First-principles data

## monoclinic indium monoselenide
r2SCAN+rVV10 results
C46: -9.6 GPa

## PtSCl2 [P-1], -2.4% biaxial strain in the (100) plane
DD-RSH-CAM results
theoretical direct gap E_g,dir: 3.555 eV

## La₁₂Ru₂Pt₅ [C2/m]
DFT-r2SCAN results
electric field gradient V_zz at Ru: -8.17 ×10²¹ V/m²
Ru quadrupolar asymmetry parameter η_Q: 0.70
Ru quadrupolar coupling constant C_Q (absolute value): 90.9 MHz
highest Ru NQR frequency: 25.3 MHz

## RbSnH [P21/m]
r2SCAN+rVV10 results
in-plane electron mass: 0.15 m_0
electron effective mass for density of states calculations: 0.57 m_0
N_C (300 K): 1.1e+19 cm⁻³
E_CB2 − E_CB1: 1.07 eV
hole eff. mass: 1.0 m_0
hole eff. mass (in-plane): 2.4 m_0

## BaSr₂In₂Sb₄ [C2/m]
r2SCAN+rVV10 results
Sr quadrupolar coupling constant C_Q (absolute value): 17.2 MHz
highest Sr NQR frequency: 2.86 MHz
electric field gradient V_zz at In: -4.92 ×10²¹ V/m²
In quadrupolar asymmetry parameter η_Q: 0.80
In quadrupolar coupling constant C_Q (absolute value): 91.8 MHz
highest In NQR frequency: 14.5 MHz

## barium bromophosphate [P6₃/m], at T = 300 K
DFT-r2SCAN results
frequency below which phonons contribute 50% of κ_L in 100 nm grains: 39 cm-1
frequency below which phonons contribute 90% of κ_L in 100 nm grains: 111 cm-1

## half-Heusler LiInSn
PBEsol + SOC results
Eliashberg coupling constant λ: 0.07
relative contribution of the three lowest phonon branches to λ: 53 %
T_c: 0.00 K
anisotropic superconducting transition temperature: 0.00 K
renormalized Sommerfeld coefficient γ_0(1 + λ_ep): 0.49 mJ/(K² mol of formula units)
total density of states at E_F (spin up + spin down): 0.07 per eV per atom

## SmScGe₂O₇ [C2]
DFT-r2SCAN results
remark: 4f levels left out
ΔE_hull: 3 meV per atom
ρ: 5.12 g/cm3